DFT results

Task: estimate the r²SCAN result for glassy W0.49Zn0.29Al0.22 (remark: a learned potential made the glass; some cells are partly ordered).
Answer: total density of states (TDOS) at E_F 0.44 per eV per atom and band-structure Sommerfeld coefficient γ_band 1.2 ×10⁻⁴ k_B/K per atom

Q: What does r²SCAN give for glassy Ni0.56Ir0.28P0.16 (remark: a learned potential made the glass)?
A: The total density of states (TDOS) at E_F is 1 per eV per atom and the band-structure Sommerfeld coefficient γ_band is 2.9 ×10⁻⁴ k_B/K per atom.